DFT results

triclinic C24H38Br2NiO2P2 in #2 / r2SCAN+rVV10 / bulk modulus: 12 GPa
trigonal RuBaSbO6 in #149 / r2SCAN shifted to the HSE06 gap / refractive index at long wavelengths: 2.08 / electronic permittivity: 4.31 / refractive index at 589 nm: 2.19 / birefringence at long wavelengths: 0.159 / birefringence at 589 nm: 0.231 / onset of direct absorption at 1 per μm: 2.62 eV
Cu6GaO8Br in Fm-3m / r2SCAN / quadrupole coupling size (Ga): 14.4 MHz / highest NQR line (Ga): 7.92 MHz / field gradient Vzz (Br): 1.19 ×10²¹ V/m² / field gradient's asymmetry (Br): 0.53 / quadrupole coupling size (Br): 8.87 MHz / highest NQR line (Br): 4.64 MHz
orthorhombic Fe2BaO4 in #36 / r2SCAN+U / specific heat at 300 K: 0.448 J/(g K)